DFT results

Q: What does DFT-r2SCAN give for amorphous SiO2/largely crystalline HfO2 with an oxide layer of 75% Be and 25% Ge (remark: a learned potential made the glass)?
A: The threshold shift is 0.095 V, the added thickness is 1.494 Å and the energy per cation from its crystalline oxide is 0.516 eV.

Task: estimate the DFT-r2SCAN result for amorphous SiO2/largely crystalline HfO2 with an oxide layer of 50% Ag and 50% Sn (remark: a learned potential made the glass).
Answer: threshold shift -0.548 V, added thickness 2.334 Å and energy per cation from its crystalline oxide 0.384 eV

Task: estimate the DFT-r2SCAN result for amorphous SiO2/largely crystalline HfO2 with an oxide layer of 75% Ge and 25% Th (remark: a learned potential made the glass).
Answer: threshold shift -0.106 V, added thickness 2.785 Å and energy per cation from its crystalline oxide 0.332 eV

Task: estimate the DFT-r2SCAN result for an a-SiO₂/largely crystalline HfO₂ stack with a dipole layer of 50% In/50% Ti oxide (remark: a learned potential made the glass).
Answer: threshold shift -0.048 V, added thickness 2.431 Å and energy per cation from its crystalline oxide 0.275 eV

Q: What does DFT-r2SCAN give for amorphous SiO₂/HfO₂ with a mixed-oxide dipole layer (75% Ba, 25% W) (remark: a learned potential made the glass)?
A: The threshold shift is -1.11 V, the added thickness is 3.43 Å and the energy per cation from its crystalline oxide is -1.37 eV.

Q: What does DFT-r2SCAN give for a-SiO₂/predominantly crystalline HfO₂ with an oxide dipole layer of Nb (remark: a learned potential made the glass)?
A: The threshold shift is -0.194 V, the added thickness is 3.385 Å and the energy per cation from its crystalline oxide is -0.007 eV.

Q: What does DFT-r2SCAN give for amorphous SiO2/largely crystalline HfO2 with an oxide layer of 50% Be and 50% Ti (remark: a learned potential made the glass)?
A: The threshold shift is 0.081 V, the added thickness is 1.770 Å and the energy per cation from its crystalline oxide is 0.299 eV.